Computed values

monoclinic Ca2RhVO6 (calcium rhodium vanadium oxide) (P21/c, no. 14)
functional: r²SCAN
band-gap shift per unit pressure: 4.2 meV/GPa
theoretical slope of Eg versus the natural logarithm of volume: -0.83 eV
theoretical volume deformation potential of the minimum direct band gap: -1.02 eV
B: 196 GPa

C13H13N3O2 (P21)
functional: r2SCAN+rVV10
band-gap shift per unit pressure: -183 meV/GPa
theoretical slope of Eg versus the natural logarithm of volume: 2.18 eV
theoretical volume deformation potential of the minimum direct band gap: 2.19 eV
B: 11.9 GPa

orthorhombic Ag2GeSeS2 (Cmc21, no. 36)
functional: r²SCAN
band-gap shift per unit pressure: 33.2 meV/GPa
theoretical slope of Eg versus the natural logarithm of volume: -1.81 eV
theoretical volume deformation potential of the minimum direct band gap: -1.75 eV
B: 54.4 GPa

triclinic C16H14ClNO3S (P1, no. 1)
functional: r2SCAN+rVV10
band-gap shift per unit pressure: -118 meV/GPa
theoretical slope of Eg versus the natural logarithm of volume: 1.41 eV
theoretical volume deformation potential of the minimum direct band gap: 1.05 eV
B: 12.0 GPa